## PdPt5Fe2 (space group I4/mmm)
HSE06 results
remark: not the ground state
total magnetic moment: 10.45 μB per formula unit

## Cs2ZrTe3O12 (space group #166)
r2SCAN+rVV10 results
magnetic moment: 0.00 μB/formula unit

## MnNi3Ga3Si2 (space group #8)
r²SCAN results
total magnetic moment per formula unit: 0.00 μB

## TiGeSi (space group #43)
r²SCAN results
net magnetic moment: 0.00 μB/formula unit

## Heusler FeCo2Ge (space group #225)
PBE results
magnetic moment per formula unit: 5.69 μB

## Nb3ReSe8 (space group #8)
r2SCAN+rVV10 results
total spin moment: 0.00 μB per formula unit

## HfCoAl (space group #38)
PBE results
total magnetic moment: 0.00 μB per formula unit

## NdRuO3 perovskite
r²SCAN results
remark: 4f moments left out
total spin moment per formula unit: 0.00 μB

## YMgRhIn3 (space group #51)
r²SCAN results
net magnetic moment: 0.00 μB per formula unit

## Sr3AsCl3 (space group #221)
PBE results
magnetic moment per formula unit: 0.00 μB

## Fe2Ge3 (space group P-4c2)
AM05 results
magnetic moment per formula unit: 0.00 μB

## Ca3SiBr2 (space group #139)
r2SCAN+rVV10 results
net magnetic moment: 0.00 μB per formula unit

## FeCoPdNi (space group #47)
TPSS results
remark: another spin order may be lower
net moment per formula unit: 5.57 μB

## Gd2Si2O7 (space group C2/m)
PBE results
magnetic moment: 0.00 μB per formula unit

## SrCd2In (space group P4/mmm)
PBEsol results
total spin moment: 0.00 μB/formula unit

## Co4Ga3Ge (space group #166)
r²SCAN results
remark: other calculations of this phase find no net moment
net moment: 2.35 μB/formula unit

## Pd17Se2 (space group #38)
r²SCAN results
remark: the magnetic order is undecided
magnetic moment: 4.50 μB per formula unit

## In2Si2O7 (space group #12)
r2SCAN+rVV10 results
magnetic moment: 0.00 μB/formula unit

## OsF5 (space group #14)
r2SCAN+rVV10 results
net moment per formula unit: 0.00 μB

## Mg2Sc7InTiTe14Se2 (space group #160)
r2SCAN+rVV10 results
total magnetization per formula unit: 0.00 Bohr magnetons

## MnIrCoAl (space group P4222)
PBEsol results
remark: another spin order may be lower
magnetic moment: 4.06 μB/formula unit

## Ni7PtCu (space group #42)
SOGGA results
remark: another spin order may be lower
magnetic moment per formula unit: 4.56 μB

## TiCu4Al (space group F-43m)
r²SCAN results
total spin moment: 0.00 μB per formula unit

## Mg3Pt6Ga2Pb (space group #139)
r²SCAN results
net moment per formula unit: 0.00 μB

## InP8N14 (space group #44)
HSE06 results
magnetic moment per formula unit: 0.00 μB

## tau-AlMn (space group P4/mmm)
LDA results
remark: other calculations of this phase find no net moment
magnetic moment per formula unit: 2.25 μB

## YTa(AsO4)2(SeO4) (space group Cc)
r²SCAN results
total magnetic moment: 0.00 μB per formula unit

## RbGeBr3 (space group #33)
r²SCAN results
total magnetic moment per formula unit: 0.00 μB

## Cr2As (space group P4/nmm)
LDA results
total magnetic moment: 0.00 μB/formula unit

## RuReO4 (space group #12)
r²SCAN results
magnetic moment: 0.00 μB per formula unit

## Cs2AlIO6 (space group #225)
r2SCAN+rVV10 results
total magnetic moment: 0.00 μB per formula unit

## Sc5CoGa4 (space group #123)
r²SCAN results
magnetic moment: 0.73 μB per formula unit